Q: What does r2SCAN+SOC give for the platinum gallium germanide PtGaGe (F-43m)?
A: The unit cell volume (12 atoms) is 211.4 Å³.

Q: What does CHGNet 0.3.0 (machine-learned potential) give for B1 MgS?
A: The conventional cell volume is 142.8 Å³ and the number of formula units Z is 4.

Task: estimate the r²SCAN result for the barium hafnium niobium nitride Ba2HfNbN4 (P4mm).
Answer: volume of the conventional unit cell (Z = 1) 139.8 Å³

Q: What does HSE06 give for La2GaAl2Si3 (Pm)?
A: The volume of the unit cell (8 atoms) is 165.6 Å³ and the volume per atom is 20.70 Å³.

Q: What does revTPSS give for chalcopyrite CdGeP2 (I-42d)?
A: The unit cell volume (Z = 4) is 360.3 Å³.

Task: estimate the r²SCAN result for Sr3Zn3BiAs2H3 (R3).
Answer: volume of the conventional unit cell (hexagonal axes) 716.3 Å³, number of atoms in the cell 36 and volume per atom 19.90 Å³

Task: estimate the r2SCAN+U result for V3O10As (P-4m2).
Answer: cell volume V (14 atoms) 178.9 Å³

Task: estimate the PET-OMAD-S (machine-learned potential) result for the yttrium boride YB6 (Pm-3m).
Answer: unit cell volume 67.69 Å³ and number of atoms in the cell 7

Task: estimate the PBEsol result for intermetallic YLu5Ru4Ni2 (I4/mmm).
Answer: unit-cell volume 425.8 Å³ and number of formula units Z 2

Q: What does vdW-DF-C09 give for intermetallic CaYAgZn (F-43m)?
A: The unit cell volume is 358.2 Å³ and the number of formula units Z is 4.

Q: What does PBEsol give for FeMnY3Sb3O14 (R-3m)?
A: The unit cell volume (hexagonal axes, 66 atoms) is 808.8 Å³ and the volume per atom is 12.25 Å³.

Q: What does GFN1-xTB (tight binding) give for Ge3SnSiC3 (Cm)?
A: The volume of the conventional unit cell (16 atoms) is 238.3 Å³.

Task: estimate the r²SCAN result for intermetallic Rh2Pd13 (P-1).
Answer: volume of the unit cell (15 atoms) 223.5 Å³

Q: What does MACE-MPA-0+D3(BJ) (machine-learned potential) give for H2Sb2ZrO6 (P-3m1)?
A: The unit cell volume is 165.8 Å³, the number of formula units Z is 1 and the volume per atom is 15.07 Å³.

Q: What does PBEsol give for LaAu4Sn3 (P4/mmm)?
A: The cell volume V is 185.4 Å³, the number of formula units Z is 1 and the volume per atom is 23.18 Å³.

Q: What does r²SCAN give for intermetallic CuGa2Al (P2_1/m)?
A: The unit-cell volume (8 atoms) is 125.2 Å³.